DFT-r2SCAN predicts that Ag<sub>2</sub>CuSnS<sub>4</sub> (space group Fmm2, orthorhombic) has a conventional cell volume of 707.2 Å³ and a number of atoms in the cell of 32.
r2SCAN+rVV10 predicts that K<sub>2</sub>Pb<sub>2</sub>O<sub>3</sub> (space group I2<sub>1</sub>3, cubic) has a conventional cell volume (Z = 4) of 582.1 Å³.